DFT results

Calculations on hexagonal YRh$_3$Ga$_2$ in P6/mmm with r2SCAN meta-GGA yield a volume of the unit cell (6 atoms) of 101.0 Å³.

With r2SCAN meta-GGA, we obtain for cubic magnesium germanide a unit-cell volume of 257.8 Å³ and a number of atoms in the cell of 12.

With DFT (PBEsol), we obtain for TiCoIrPt in P4222 a cell volume (16 atoms) of 222.8 Å³ and a volume per atom of 13.93 Å³.

With MACE-MPA-0 (machine-learned potential), we obtain for trigonal Fe$_3$Pt$_2$ in P-3m1 a cell volume of 79.54 Å³, a number of atoms in the cell of 5 and a volume per atom of 15.91 Å³.

With AM05, we obtain for Ag3BiO4 in P-43m a cell volume (Z = 1) of 137.8 Å³.

Calculations on In3GaTe4 in P3m1 with PBE+D3(BJ) yield a unit-cell volume (8 atoms) of 269.2 Å³ and a volume per atom of 33.65 Å³.

Calculations on C19H14F3OP in P-1 with r²SCAN+rVV10 yield a cell volume V of 750.9 Å³ and a number of formula units Z of 2.

Calculations on Ga5Al2PAs6 in R3m with DFT (PBEsol) yield a conventional cell volume (hexagonal axes, Z = 3) of 938.2 Å³ and a volume per atom of 22.34 Å³.

Calculations on orthorhombic Au$_4$AgSn in Cmmm with HSE06 hybrid DFT yield a cell volume of 221.8 Å³, a number of formula units Z of 2 and a volume per atom of 18.48 Å³.

With r2SCAN meta-GGA, we obtain for orthorhombic VMoC in Pca2$_1$ a volume of the conventional unit cell (Z = 4) of 139.0 Å³ and a volume per atom of 11.58 Å³.

With DFT-LDA, we obtain for cubic Al$_3$BN$_4$ in P-43m a conventional cell volume of 72.40 Å³, a number of atoms in the cell of 8 and a volume per atom of 9.051 Å³.

Calculations on CsWO3F in P-6 with r2SCAN meta-GGA yield a unit cell volume of 320.6 Å³ and a number of atoms in the cell of 18.

Calculations on tetragonal aluminum phosphate in I-4 with DFT (PBE) yield a volume of the conventional unit cell of 195.1 Å³ and a number of formula units Z of 2.

Calculations on tetragonal LaAu$_2$GeSb in P4/nmm with vdW-DF3-opt1 yield a unit-cell volume of 228.6 Å³ and a number of atoms in the cell of 10.

Calculations on tetragonal AuCu$_2$PSe$_4$ in I-42m with WC yield a conventional cell volume of 341.7 Å³, a number of formula units Z of 2 and a volume per atom of 21.35 Å³.

With r2SCAN meta-GGA, we obtain for tetragonal Pd$_{12}$In$_3$Al in P4/mmm a cell volume of 249.9 Å³ and a number of formula units Z of 1.

Calculations on trigonal Ga$_3$Al$_3$N$_5$P in P3m1 with PET-OMat-S (machine-learned potential) yield a unit cell volume (12 atoms) of 148.6 Å³.

With r²SCAN+U, we obtain for triclinic TiSi$_2$O$_5$ in P1 a cell volume (Z = 8) of 991.4 Å³ and a volume per atom of 15.49 Å³.

Calculations on cubic Ba$_2$YPtO$_6$ in Fm-3m with r2SCAN meta-GGA yield a volume of the conventional unit cell (40 atoms) of 585.2 Å³ and a volume per atom of 14.63 Å³.

Calculations on rhombohedral RuCuZn$_2$ in R-3m with DFT (PBEsol) yield a volume of the unit cell (hexagonal axes) of 155.8 Å³ and a number of formula units Z of 3.

With r2SCAN meta-GGA, we obtain for orthorhombic Li$_2$ThO$_3$ in Immm a cell volume V (12 atoms) of 152.5 Å³ and a volume per atom of 12.71 Å³.

With r2SCAN meta-GGA, we obtain for BaCu3NbO5 in Pc a cell volume V (40 atoms) of 587.6 Å³.

With r2SCAN meta-GGA, we obtain for K3Sc2V3O12 in P213 a volume of the conventional unit cell (Z = 4) of 1266 Å³.

Calculations on rhombohedral TiSiC$_2$ in R3m with DFT (PBEsol) yield a volume of the unit cell (hexagonal axes) of 138.9 Å³ and a number of atoms in the cell of 12.